Calculated properties

FrNa2SbS4 in I-42m by r²SCAN+rVV10 => CBM effective mass 1.00 m0
Sc4AlGa3 in Cm, at 20 GPa by DFT-r2SCAN => electronic DOS in a window of about ±0.2 eV centered on the Fermi energy 0.925 states/eV per atom
Sr2TiO4 (001) on cubic CdS (100) by r²SCAN+rVV10 => separation work 0.829 J/m2, shortest distance across the interface 2.16 angstrom, dipole-induced potential shift at the interface -2.22 eV
NbPtB (0 1 0) surface in Cmcm, Pt termination above Nb by DFT-r2SCAN => direction-averaged surface stress (tensile positive) 5.5 N/m
Al3GaO4 in C2 by HSE06+BSE => ground-state direct-exciton binding energy 0.672 eV, photon energy of the first optically allowed exciton resonance 3.010 eV, photon energy at which the absorption coefficient reaches 10 μm⁻¹ 2.845 eV, R(589 nm) 15.73 %, refractive index n (λ = 589 nm) 2.314
BiCrF6 in R-3 by r²SCAN+U and HSE06 => highest polar longitudinal optical phonon frequency 631 cm^-1
chalcopyrite LiGaTe2 in I-42d by DFT-r2SCAN (remark: signs depend on the cell's orientation) => second-order non-linear optical coefficient d14 48.3 pm/V
Ru3Rh in Pmm2, same cell size and shape as Ru3Co by DFT (LDA) => electronic DOS in a window of about ±0.2 eV centered on the Fermi energy 0.823 states/eV per atom, Fermi velocity averaged over the Fermi surface 5.421 10⁵ m/s
Cs2KTaTe4 in I-42m by r²SCAN+rVV10 => conduction-band density-of-states effective mass 0.84 m0, NC (300 K) 1.9e+19 per cm³, energy of the next conduction band above the lowest one 0.07 eV, effective hole mass 1.1 m0, density-of-states mass md* for holes 1.7 m0, Nv at room temperature 5.7e+19 per cm³
Cs2GeI4 (0 0 1) surface in I4/mmm by HSE06, as a correction to r²SCAN+rVV10 (remark: the crystal distorts in a learned potential) => surface ionization potential from the HSE06 hybrid functional 4.25 eV, EA (HSE06, most stable surface) 3.03 eV
SiSF8 in P1 by r²SCAN+rVV10 => average volume per atom 13.5 Å³/atom
La4ScGa5 in P4/mmm by DFT-r2SCAN => ωp 3.24 eV, RMS Fermi velocity 4.74 ×10⁵ m/s, interconnect figure of merit ρλ 26.4 ×10⁻¹⁶ Ω m², minimum plasma frequency 2.38 eV, largest principal plasma frequency 3.60 eV, ρλ product along the best axis 21.4 ×10⁻¹⁶ Ω m²